First-principles data

With r2SCAN, we obtain for Fe4Co3NiPt4 [Imm2] a cell volume of 309.0 Å³ and a number of atoms in the cell of 24.
Calculations on Ca3NBi [P6_3/mmc] with r2SCAN+rVV10 yield a volume of the unit cell of 245.4 Å³ and a number of formula units Z of 2.
With PET-OMat-S (machine-learned potential), we obtain for Hf3Si3N8 [Pm] a volume of the unit cell of 188.7 Å³ and a number of atoms in the cell of 14.
Calculations on Cd6Zn3HgSe2Te8 [C2] with SevenNet-0 (machine-learned potential) yield a unit cell volume of 1319 Å³ and a number of atoms in the cell of 40.
With r2SCAN, we obtain for MgRhCuZn [Pmmm] a cell volume V of 54.73 Å³, a number of formula units Z of 1 and a volume per atom of 13.68 Å³.
Calculations on SrLaSi2 [Cmcm] with r2SCAN+D3(BJ) yield a conventional cell volume (16 atoms) of 424.1 Å³.
Calculations on TiN [F-43m] with optB88-vdW yield a unit cell volume (8 atoms) of 97.12 Å³ and a volume per atom of 12.14 Å³.
With PBEsol, we obtain for BeZnCd2S2Se2 [Pm] a unit-cell volume of 174.8 Å³, a number of atoms in the cell of 8 and a volume per atom of 21.85 Å³.
With B3LYP, we obtain for K2CuIn3Se6 [C2/c] a unit cell volume (96 atoms) of 3029 Å³.
With revPBE, we obtain for hexagonal ZnTe [P6_3mc] a unit cell volume (Z = 2) of 121.0 Å³.
Calculations on W4S5Se3 [Pm] with r2SCAN+rVV10 yield a volume of the unit cell of 235.8 Å³ and a number of formula units Z of 1.
Calculations on Co6RuPtC2 [P4/mmm] with PBEsol yield a cell volume of 103.8 Å³, a number of formula units Z of 1 and a volume per atom of 10.38 Å³.
Calculations on Cs2PbHgCl6 [I4/mmm] with HSE06 yield a conventional cell volume of 670.7 Å³ and a number of formula units Z of 2.
With r2SCAN+rVV10, we obtain for TeF6 [R-3] a volume of the unit cell (hexagonal axes, Z = 3) of 288.3 Å³.
With PBEsol, we obtain for HfZrNb2Si2 [I4mm] a cell volume (12 atoms) of 209.8 Å³.
With rVV10, we obtain for YHBr2 [P63/mmc] a unit-cell volume of 179.0 Å³ and a number of formula units Z of 2.
With optB88-vdW, we obtain for Sr2Cu2CdGe3 [Amm2] a unit cell volume (Z = 2) of 366.9 Å³.
With PET-OMAD-S (machine-learned potential), we obtain for In3GaAl8As12 [Cm] a volume of the conventional unit cell of 1156 Å³ and a number of atoms in the cell of 48.
Calculations on ScRu2Al [P4/mmm] with r2SCAN yield a unit cell volume (4 atoms) of 58.92 Å³ and a volume per atom of 14.73 Å³.
Calculations on CoPt3Ni12 [P4/mmm] with PET-OMat-S (machine-learned potential) yield a unit cell volume of 188.6 Å³ and a number of formula units Z of 1.
Calculations on LiRh2Ge [Fm-3m] with r2SCAN yield a cell volume V (Z = 4) of 201.3 Å³ and a volume per atom of 12.58 Å³.
With HSE06, we obtain for Nd2Ti2O5S2 [I4/mmm] a cell volume (22 atoms) of 341.2 Å³.
With PBEsol, we obtain for LaScAl2O6 [P4/mmm] a volume of the unit cell of 100.8 Å³, a number of formula units Z of 1 and a volume per atom of 10.08 Å³.
With r2SCAN+rVV10, we obtain for In5Bi3 [I4/mcm] a volume of the conventional unit cell of 901.4 Å³, a number of atoms in the cell of 32 and a volume per atom of 28.17 Å³.
Calculations on VF3 [Pm-3m] with PBEsol yield a volume of the conventional unit cell (4 atoms) of 56.48 Å³ and a volume per atom of 14.12 Å³.
With HSE06, we obtain for ramsdellite-type TiO2 a unit-cell volume of 136.3 Å³ and a number of atoms in the cell of 12.
Calculations on Ga4Al2P3N3 [C222] with AM05 yield a volume of the unit cell (Z = 2) of 365.7 Å³.
Calculations on ZrP12 [Fm-3m] with HSE06 yield a unit cell volume (Z = 4) of 990.0 Å³ and a volume per atom of 19.04 Å³.
With r2SCAN, we obtain for Nb2Ga2GeSi [Cmcm] a volume of the unit cell (24 atoms) of 391.9 Å³ and a volume per atom of 16.33 Å³.
With PBEsol, we obtain for Pb2ZrTiO6 [P4mm] a cell volume V of 134.8 Å³, a number of atoms in the cell of 10 and a volume per atom of 13.48 Å³.
With r2SCAN, we obtain for GaAl4P2N3 [C2] a unit-cell volume of 276.9 Å³, a number of formula units Z of 2 and a volume per atom of 13.85 Å³.
With r2SCAN, we obtain for Cd3AlO4 [I-42m] a cell volume (16 atoms) of 233.6 Å³ and a volume per atom of 14.60 Å³.